Within HSE06, monoclinic Al2AmCl8 (P2/c) is found to have a calculated E_gap of 3.05 eV.
Rb2Be3Se4 (Ibam) was studied in HSE06, where its calculated E_gap equals 3.87 eV.
monoclinic ordered Ta0.5Nb0.5As2 (Cm) ([001] axis strained uniaxially by +1.5%) was studied in r2SCAN, where its calculated E_gap equals 0.00 eV.
Within HSE06, orthorhombic Mg2CaZnO4 (Pmm2) is found to have a calculated E_gap of 4.17 eV.